DFT results

Compound	Symmetry	Functional	Remark	Highest-frequency Γ mode without LO–TO splitting [cm^-1]
Be2Cd2ZnHgS6	Cm	r2SCAN	without LO-TO splitting	605